Simulation summary

[rev-vdW-DF2] α-molybdenum diboride (space group P6/mmm, hexagonal), in the NbB2 lattice: elastic Debye temperature = 676.0 K [measured: unstrained MoB2 (phase not stated): Debye temperature 534 K (calorimetric, low-temperature heat capacity)]
[PBEsol] RhCuAl (space group F-43m, cubic): elastic Debye temperature = 131.3 K
[PBEsol] MoRuNiAl (space group P4mm): elastic Debye temperature = 493.1 K
[PBE] α-Zr (space group P63/mmc): elastic Debye temperature = 267.6 K [measured: Debye temperature 291 K (α (hcp))]
[SevenNet-l3i5 (machine-learned potential)] LaYNb2O8 (space group P2, monoclinic): elastic Debye temperature = 436.5 K
[PBEsol] LiBiSe2 (space group R-3m, rhombohedral): elastic Debye temperature = 224.0 K
[PBEsol] WGeV (space group I4mm, tetragonal): elastic Debye temperature = 375.0 K
[PBEsol] B3N2P (space group I-4m2, tetragonal): elastic Debye temperature = 1452 K
[PBEsol] TaN (tantalum nitride) (space group P6_3/mmc, hexagonal): elastic Debye temperature = 579.6 K
[PW91] B2 RuGa (space group Pm-3m): elastic Debye temperature = 409.3 K
[r²SCAN] WMo2Pt (space group P4/mmm, tetragonal): elastic Debye temperature = 378.4 K
[PBEsol] InCu2Sn (space group P-6m2, hexagonal): elastic Debye temperature = 256.4 K